First-principles data

Ti3InO (Pm-3m) by r2SCAN -> conventional cell volume (Z = 1) 74.15 Å³, volume per atom 14.83 Å³
Ag2PbMgS4 (I-4) by r²SCAN+rVV10 -> conventional cell volume 388.3 Å³, number of atoms in the cell 16
CaLa2SnO6 (R-3) by PBE -> unit cell volume (hexagonal axes) 450.1 Å³, number of formula units Z 3
CuAsO4 (I41md) by r2SCAN -> unit cell volume 225.6 Å³, number of atoms in the cell 24
Ta32Se5S8 (C2/m) by r²SCAN+rVV10 -> unit cell volume (90 atoms) 1580 Å³
Sr2Hf3S8 (C2/m) by MACE-MPA-0 (machine-learned potential) -> unit cell volume (26 atoms) 670.0 Å³, volume per atom 25.77 Å³
TaNbV3 (Cm) by r²SCAN+SOC -> unit cell volume 152.5 Å³, number of formula units Z 2, volume per atom 15.25 Å³
Cu2Al (Fm-3m) by PBEsol -> unit cell volume (12 atoms) 177.2 Å³, volume per atom 14.77 Å³
Ba2BiInSe5 (Cmc21) by PBEsol -> unit-cell volume (Z = 4) 1065 Å³
copper antimony disulfide (C2/c) by PBEsol -> unit cell volume 321.5 Å³, number of atoms in the cell 16
Cs3Rb5S4 (Pm) by LDA -> unit cell volume 402.9 Å³, number of formula units Z 1
LuScCl4 (P-3m1) by r²SCAN+rVV10 -> unit-cell volume 277.4 Å³, number of atoms in the cell 12, volume per atom 23.12 Å³